Computed values

Crystal; Space group; Functional; Result
MnPtTe4; C2/m; r2SCAN+rVV10; total DOS at the Fermi energy calculated with SOC 0.33 per eV per atom
Sr2Pt3ZnSi4; P-4m2; r²SCAN; total DOS at the Fermi energy calculated with SOC 0.36 per eV per atom
Ta3Si; I-4; r²SCAN; "total DOS at the Fermi energy calculated with SOC 0.52 per eV per atom; atomization energy per atom with SOC 7.27 eV per atom"
Ni7Sn; #187; r²SCAN; total DOS at the Fermi energy calculated with SOC 1.25 per eV per atom
La8GaSn2; #12; r²SCAN; total DOS at the Fermi energy calculated with SOC 1.00 per eV per atom
BaPt2GaGe; #129; r²SCAN; total DOS at the Fermi energy calculated with SOC 0.60 per eV per atom
ScHfZrCu; #99; r²SCAN; "total DOS at the Fermi energy calculated with SOC 0.99 per eV per atom; atomization energy per atom with SOC 4.98 eV per atom"
LaPt5Sn2; Immm; r²SCAN; total DOS at the Fermi energy calculated with SOC 0.59 per eV per atom
SrCa2YAu4; #166; r²SCAN; total DOS at the Fermi energy calculated with SOC 0.65 per eV per atom
Hf3Ni2Cu4; #189; r²SCAN; "total DOS at the Fermi energy calculated with SOC 0.51 per eV per atom; atomization energy per atom with SOC 5.06 eV per atom"
RhPt3; Pm-3m; r²SCAN; "total DOS at the Fermi energy calculated with SOC 1.45 per eV per atom; atomization energy per atom with SOC 5.20 eV per atom"
Ta5Ga2Sn; #69; r²SCAN; total DOS at the Fermi energy calculated with SOC 0.65 per eV per atom
Ta2IrSe6; #12; r2SCAN+rVV10; total DOS at the Fermi energy calculated with SOC 0.17 per eV per atom
HfPd6Bi; P4/mmm; r²SCAN; total DOS at the Fermi energy calculated with SOC 0.38 per eV per atom
TlH2TeBr8; #2; r2SCAN+rVV10; total DOS at the Fermi energy calculated with SOC 0.34 per eV per atom
ordered Ta0.5Nb0.5Ga; #26; r²SCAN; total DOS at the Fermi energy calculated with SOC 0.17 per eV per atom
LaAu2Zn4; #136; r²SCAN; total DOS at the Fermi energy calculated with SOC 0.29 per eV per atom
Y5Rh2Au2; #64; r²SCAN; total DOS at the Fermi energy calculated with SOC 0.67 per eV per atom
HfZr4C4; I4/m; r²SCAN; "total DOS at the Fermi energy calculated with SOC 0.24 per eV per atom; atomization energy per atom with SOC 7.47 eV per atom"
Ni8Sn2Ge; #71; r²SCAN; total DOS at the Fermi energy calculated with SOC 0.57 per eV per atom
Sr2AgAu3In4; #115; r²SCAN; total DOS at the Fermi energy calculated with SOC 0.45 per eV per atom
Ca4Pu3RuN8; #166; r²SCAN; total DOS at the Fermi energy calculated with SOC 0.12 per eV per atom
Mn4Pd7Pt; #2; r²SCAN; total DOS at the Fermi energy calculated with SOC 0.42 per eV per atom
Y3Rh8Sn; #160; r²SCAN; total DOS at the Fermi energy calculated with SOC 0.69 per eV per atom
Y2Pt4Al3Sn; #115; r²SCAN; total DOS at the Fermi energy calculated with SOC 0.44 per eV per atom
TiP-type HfAs; #194; r²SCAN; total DOS at the Fermi energy calculated with SOC 0.27 per eV per atom
Ag2MnAlTe4; #82; r2SCAN+rVV10; total DOS at the Fermi energy calculated with SOC 0.38 per eV per atom
Y2TaRh4Ge3; #115; r²SCAN; total DOS at the Fermi energy calculated with SOC 0.50 per eV per atom
V3W5; #123; r²SCAN; "total DOS at the Fermi energy calculated with SOC 0.48 per eV per atom; atomization energy per atom with SOC 6.57 eV per atom"
β-tungsten oxide (W10O29); -; r²SCAN; "total DOS at the Fermi energy calculated with SOC 0.10 per eV per atom; atomization energy per atom with SOC 6.36 eV per atom"
TaVW2; #225; r²SCAN; "total DOS at the Fermi energy calculated with SOC 0.81 per eV per atom; atomization energy per atom with SOC 6.87 eV per atom"
HfFe6Si6; #191; r²SCAN; "total DOS at the Fermi energy calculated with SOC 0.35 per eV per atom; atomization energy per atom with SOC 5.10 eV per atom"